Calculated properties

orthorhombic Li2Al (space group Cmcm, #63) by SevenNet-0 (machine-learned potential) → volume of the unit cell 196.0 Å³, number of atoms in the cell 12
monoclinic Zn3Be2Te4Se (space group C2, #5) by HSE → cell volume V 497.6 Å³, number of atoms in the cell 20, volume per atom 24.88 Å³
Zr2PdSi2 (space group Immm) by mBEEF → cell volume 167.2 Å³, number of formula units Z 2
orthorhombic Ag2ZnGa (space group Cmmm, #65) by BEEF-vdW → unit cell volume 141.4 Å³, number of atoms in the cell 8, volume per atom 17.67 Å³
monoclinic Sc3S4 (space group C2/m, #12) by r²SCAN → unit cell volume (14 atoms) 283.1 Å³
hexagonal CaZnSn (space group P6_3mc, #186) by r²SCAN → cell volume V 141.5 Å³, number of formula units Z 2
trigonal Pb3Si (space group P3m1, #156) by PBE+D3 → unit-cell volume (4 atoms) 147.1 Å³
tetragonal CuZn2Al (space group I-4m2, #119) by r2SCAN+SOC → unit-cell volume 109.5 Å³, number of atoms in the cell 8, volume per atom 13.68 Å³
cubic NbV (space group Pm-3m, #221) by LDA → unit cell volume (Z = 1) 30.10 Å³
tetragonal Cs2InGaSe4 (space group I-42m, #121) by GGA-PBEsol → volume of the conventional unit cell 500.2 Å³, number of formula units Z 2
cubic La8GeSe7 (space group Fm-3m, #225) by r2SCAN+rVV10 → unit-cell volume (Z = 4) 1822 Å³
orthorhombic ScCu3Al2 (space group Cmmm, #65) by r²SCAN → cell volume V 176.8 Å³, number of atoms in the cell 12
tetragonal Ge3ZrTi2O9 (space group P4/mmm, #123) by SevenNet-0 (machine-learned potential) → unit cell volume (15 atoms) 189.9 Å³
monoclinic PtPdNi2Si4 (space group Pm, #6) by MACE-MPA-0 (machine-learned potential) → unit cell volume 108.5 Å³, number of formula units Z 1, volume per atom 13.56 Å³
Co2Ni3PtCu8 (space group C2) by MACE-MPA-0 (machine-learned potential) → unit cell volume (28 atoms) 333.9 Å³
orthorhombic PbV2O4 (space group Cmmm, #65) by PBE+U → unit cell volume (Z = 2) 219.2 Å³
InGa2As3 (space group R3) by GGA-PBEsol → unit cell volume (hexagonal axes, 36 atoms) 880.6 Å³
tetragonal CaFeC (space group P4/nmm, #129) by r2SCAN+rVV10 → unit-cell volume (6 atoms) 96.00 Å³
hcp titanium by GFN1-xTB (tight binding) → cell volume V (2 atoms) 36.52 Å³, volume per atom 18.26 Å³
orthorhombic Fe4Co (space group Cmmm, #65) by r²SCAN → unit cell volume (20 atoms) 230.2 Å³
monoclinic Ti8C3N2 (space group C2/m, #12) by r²SCAN → unit-cell volume (26 atoms) 313.0 Å³
monoclinic BeZn3SeTe3 (space group Cm, #8) by r²SCAN → volume of the unit cell 409.2 Å³, number of formula units Z 2
SrZrGe2O7 (space group P21/c) by r2SCAN+rVV10 → volume of the conventional unit cell (Z = 4) 618.2 Å³
tetragonal Zn2InSn2 (space group I4/mmm, #139) by HSEsol+SOC → volume of the conventional unit cell 228.8 Å³, number of formula units Z 2
Zr8C3N4 (space group C2/m) by r²SCAN → unit-cell volume 400.2 Å³, number of formula units Z 2, volume per atom 13.34 Å³
monoclinic InCrBr6 (space group C2, #5) by r2SCAN+U+rVV10 → volume of the unit cell 462.4 Å³, number of atoms in the cell 16
orthorhombic CrFeB2 (space group Pmc2_1, #26) by GGA-PBEsol → cell volume 64.53 Å³, number of atoms in the cell 8
Mg2SnO4 (space group Cmc21) by HSE → volume of the unit cell (28 atoms) 298.3 Å³
trigonal Ta3Fe7NiPt (space group P3m1, #156) by r²SCAN → unit cell volume 157.1 Å³, number of formula units Z 1
monoclinic Hf2Nb4B5 (space group C2, #5) by GGA-PBE → unit cell volume 304.0 Å³, number of atoms in the cell 22, volume per atom 13.82 Å³
GeTe (space group R-3m) by r2SCAN+rVV10 → volume of the conventional unit cell (hexagonal axes, Z = 6) 341.3 Å³, volume per atom 28.44 Å³
zinc-blende ZnS (space group F-43m) by LDA → unit-cell volume (8 atoms) 149.6 Å³